Calculated properties

r²SCAN run on Cd1 O1 Se1 Sr1 in P63mc, hexagonal finished: splitting of the top two valence bands = 0.00 eV